DFT results

DFT-PBEsol gives hexagonal Sr4Li4AsPBi2 in P-6m2 a unit cell volume of 307.0 Å³, a number of formula units Z of 1 and a volume per atom of 25.58 Å³. DFT-r2SCAN predicts that monoclinic Ca2Ag2SiO5 in C2 has a cell volume (Z = 16) of 2470 Å³ and a volume per atom of 15.44 Å³. DFT-PBEsol gives rhombohedral MnBi2AlO6 in R3 a unit cell volume (hexagonal axes) of 347.4 Å³ and a number of atoms in the cell of 30. DFT-r2SCAN gives tetragonal La2Pd2PBiO2 in P4mm a unit cell volume of 158.4 Å³ and a number of atoms in the cell of 8. r2SCAN+rVV10 predicts that triclinic C15H10ClNO in P-1 has a cell volume of 557.8 Å³ and a number of atoms in the cell of 56. DFT-r2SCAN gives monoclinic SrGaH5 in P21 a cell volume of 169.4 Å³, a number of atoms in the cell of 14 and a volume per atom of 12.10 Å³. r2SCAN+rVV10 gives triclinic C12H16N2O5 in P-1 a unit-cell volume (70 atoms) of 592.2 Å³. B1WC gives trigonal CdTiSeO6 in P312 a cell volume V (9 atoms) of 102.1 Å³ and a volume per atom of 11.35 Å³. DFT-r2SCAN gives orthorhombic Fe2NiIr in Pmmm a volume of the conventional unit cell of 50.20 Å³ and a number of formula units Z of 1. r2SCANh predicts that monoclinic InAsTe3 in P21/m has a conventional cell volume (Z = 2) of 310.9 Å³. DFT-r2SCAN predicts that Li8BaPd4 in I4/mmm has a unit-cell volume (Z = 2) of 451.1 Å³. r2SCAN+rVV10 gives orthorhombic MnTiTe2 in Pmna a cell volume V (Z = 4) of 408.5 Å³ and a volume per atom of 25.53 Å³. r2SCAN+rVV10 predicts that ScAs3S6 in C2/m has a unit cell volume (40 atoms) of 926.8 Å³. r2SCAN+U predicts that NiSb2F8 in C2/c has a unit-cell volume (44 atoms) of 757.2 Å³ and a volume per atom of 17.21 Å³. DFT-PBEsol gives cubic MnPtNi6 in Fm-3m a volume of the unit cell (Z = 4) of 362.1 Å³. r2SCAN+D3(BJ) predicts that trigonal Zr3S4Te2 in P3m1 has a unit-cell volume (9 atoms) of 227.9 Å³. r2SCANh predicts that triclinic Mg8Be8PbSn15P32 in P1 has a unit cell volume (Z = 1) of 1426 Å³. DFT-PBE gives Nb2O5 in Pmm2 a unit cell volume (14 atoms) of 177.5 Å³. DFT-r2SCAN gives cubic ZrTaV4 in F-43m a unit cell volume of 375.1 Å³, a number of formula units Z of 4 and a volume per atom of 15.63 Å³. MACE-MPA-0 (machine-learned potential) gives monoclinic Ba2CaNbO6 in C2/m a conventional cell volume (20 atoms) of 318.0 Å³. r2SCANh gives tetragonal Fe2Ge3 in P-4c2 a conventional cell volume of 288.2 Å³ and a number of atoms in the cell of 20. HSE06+D3 gives orthorhombic Cd2PI in Pmc21 a conventional cell volume (8 atoms) of 242.5 Å³ and a volume per atom of 30.31 Å³. DFT-r2SCAN predicts that tetragonal La2MgGa4Al3 in P-4m2 has a unit cell volume of 210.6 Å³, a number of formula units Z of 1 and a volume per atom of 21.06 Å³. DFT-PBEsol predicts that tetragonal MgGa2Al2 in I4/mmm has a unit cell volume of 186.1 Å³, a number of formula units Z of 2 and a volume per atom of 18.61 Å³. DFT-PBE predicts that monoclinic Co2Ni2ZnSn11 in P2/m has a unit cell volume of 356.6 Å³, a number of atoms in the cell of 16 and a volume per atom of 22.29 Å³. rev-vdW-DF2 gives tetragonal GeSb2Se4 in I-4m2 a unit cell volume of 367.7 Å³, a number of atoms in the cell of 14 and a volume per atom of 26.26 Å³. DFT-r2SCAN predicts that tetragonal CuAl8 in I4/mmm has a unit-cell volume (Z = 2) of 276.5 Å³. DFT (LDA) predicts that trigonal VTaN2 in P-3m1 has a unit cell volume (4 atoms) of 37.58 Å³ and a volume per atom of 9.395 Å³. SevenNet-0 (machine-learned potential) predicts that orthorhombic YScInN3 in Imm2 has a volume of the conventional unit cell of 158.0 Å³ and a number of atoms in the cell of 12. rev-vdW-DF2 gives monoclinic CdSnBr4 in C2/m a cell volume V of 378.3 Å³ and a number of atoms in the cell of 12. DFT-r2SCAN predicts that tetragonal KMgSb in P4/nmm has a unit cell volume of 191.5 Å³ and a number of formula units Z of 2. DFT-r2SCAN gives tetragonal CoZnAl2 in P42nm a volume of the conventional unit cell of 241.4 Å³, a number of atoms in the cell of 16 and a volume per atom of 15.09 Å³.